{"compound": "GaAlP2", "space_group": "R3m, no. 160", "method": "MS2", "volume of the unit cell (hexagonal axes) [Å³]": 247.4, "number of formula units Z": 3}
{"compound": "ZnTlAlO4", "space_group": "R3m, no. 160", "method": "rVV10+U", "volume of the unit cell (hexagonal axes) [Å³]": 252.8, "number of atoms in the cell": 21, "volume per atom [Å³]": 12.04}
{"compound": "RbZnHTe", "space_group": "P21/m, no. 11", "method": "r2SCAN", "volume of the unit cell (16 atoms) [Å³]": 489.3}
{"compound": "Mg3Zn3S5Se", "space_group": "P3m1, no. 156", "method": "PET-MAD-S 1.6 (machine-learned potential)", "volume of the unit cell (Z = 1) [Å³]": 259.7, "volume per atom [Å³]": 21.64}
{"compound": "fluorite-type SrCl2", "space_group": "Fm-3m", "method": "rev-vdW-DF2", "volume of the unit cell [Å³]": 343.2, "number of atoms in the cell": 12}
{"compound": "Na3Ba2NbP4", "space_group": "Cmc21, no. 36", "method": "HSE06", "volume of the unit cell (Z = 4) [Å³]": 1138}
{"compound": "WMoO6", "space_group": "P1, no. 1", "method": "r2SCAN+U", "volume of the unit cell [Å³]": 213.0, "number of formula units Z": 2}
{"compound": "ordered FeS0.5Se0.5", "space_group": "P4mm, no. 99", "method": "rev-vdW-DF2", "volume of the unit cell [Å³]": 67.91, "number of atoms in the cell": 4, "volume per atom [Å³]": 16.98}
{"compound": "Li2RaGeSe4", "space_group": "I-42m, no. 121", "method": "PBEsol", "volume of the unit cell (16 atoms) [Å³]": 415.6}
{"compound": "SrNi2Ge", "space_group": "Pmmn, no. 59", "method": "r2SCAN", "volume of the unit cell (8 atoms) [Å³]": 152.6, "volume per atom [Å³]": 19.07}
{"compound": "zinc aluminate spinel", "method": "PBE0", "volume of the unit cell [Å³]": 527.5, "number of formula units Z": 8}
{"compound": "Ag3NO4", "space_group": "P-43n, no. 218", "method": "SevenNet-0 (machine-learned potential)", "volume of the unit cell (16 atoms) [Å³]": 211.8}
{"compound": "PdNiGeSi", "space_group": "Pm, no. 6", "method": "WC", "volume of the unit cell [Å³]": 224.6, "number of formula units Z": 4}
{"compound": "Nb2VIr", "space_group": "Ama2", "method": "HSE06", "volume of the unit cell [Å³]": 251.6, "number of formula units Z": 4}
{"compound": "Nb2Tc3Fe", "space_group": "P4/mmm, no. 123", "method": "r2SCAN", "volume of the unit cell (Z = 1) [Å³]": 91.02}
{"compound": "Bi2GeO5", "space_group": "Cmc21", "method": "PET-OMAD-S (machine-learned potential)", "volume of the unit cell (Z = 4) [Å³]": 461.3, "volume per atom [Å³]": 14.42}